Computed values

1. tetragonal ZnPd<sub>6</sub>Si (#139): r2SCAN meta-GGA unscreened plasma energy of the conduction electrons 5.68 eV, minimum unscreened plasma energy over polarizations 5.63 eV, −Re(ε)/Im(ε) at a wavelength of 633 nm 0.45, fraction of incident sunlight absorbed by an opaque specimen 34 %, visible light transmittance of a 10 nm film 29 %, width of the photon-energy range with hyperbolic dispersion 0.00 eV
2. Sc3HfZr2N6 (C2/m): r2SCAN meta-GGA unscreened plasma energy of the conduction electrons 6.35 eV, minimum unscreened plasma energy over polarizations 6.25 eV, lowest plasmon energy 2.43 eV, extent of the optically clear region above the plasmon energy 0.40 eV, −Re(ε)/Im(ε) at a wavelength of 633 nm 4.6, fraction of incident sunlight absorbed by an opaque specimen 29 %